Crystal & Space group & Functional & Remark & Result \\
\hline
orthorhombic Ho2ScRu2Si3 & Amm2, No. 38 & r2SCAN & - & conventional cell volume (Z = 2) 303.0 Å³ \\
BaCdTe2 & I-4m2 & r2SCAN & - & conventional cell volume 290.2 Å³; number of formula units Z 2 \\
orthorhombic Y3MnC4 & Immm, No. 71 & r2SCAN & - & conventional cell volume (Z = 2) 224.5 Å³; volume per atom 14.03 Å³ \\
rhombohedral CsI3 & R-3m, No. 166 & TM & - & conventional cell volume (hexagonal axes, Z = 3) 538.9 Å³ \\
monoclinic C4H12GaNO & P2_1/c, No. 14 & r²SCAN+rVV10 & - & conventional cell volume 652.8 Å³; number of atoms in the cell 76 \\
rhombohedral TaRuCN & R3m, No. 160 & PBE & - & conventional cell volume (hexagonal axes) 130.7 Å³; number of formula units Z 3 \\
SrCa4MgS6 & C2/m & SevenNet-0+D3(BJ) (machine-learned potential) & - & conventional cell volume 534.9 Å³; number of formula units Z 2 \\
tetragonal Cu2GaAlSe4 & I-4, No. 82 & r²SCAN+D3(BJ) & - & conventional cell volume 341.7 Å³; number of formula units Z 2 \\
Al & - & EAM (force field) & - & conventional cell volume 65.55 Å³; number of atoms in the cell 4 \\
PdZn4 & I4/m & r2SCAN & - & conventional cell volume (Z = 2) 138.9 Å³; volume per atom 13.89 Å³ \\
Cu4PtAl5 & P4/mmm & EAM (force field) & doubtful: it relaxed to a cell whose proportions differ from the given one's by over 8% & conventional cell volume (10 atoms) 147.6 Å³ \\
tetragonal MgTi2Cr & P4/mmm, No. 123 & HSE06 & - & conventional cell volume (4 atoms) 66.97 Å³ \\
orthorhombic TlGaTeSe & Ama2, No. 40 & PBEsol & - & conventional cell volume 880.0 Å³; number of atoms in the cell 32 \\
monoclinic Mo3WS4Se4 & Pm, No. 6 & r²SCAN+D3(BJ) & - & conventional cell volume 230.6 Å³; number of formula units Z 1 \\
Pt2Co4Pd & R3m & PBEsol & - & conventional cell volume (hexagonal axes) 265.9 Å³; number of atoms in the cell 21 \\
hexagonal W2CrN3 & P-6m2, No. 187 & SevenNet-l3i5 (machine-learned potential) & not the ground state & conventional cell volume 58.67 Å³; number of atoms in the cell 6 \\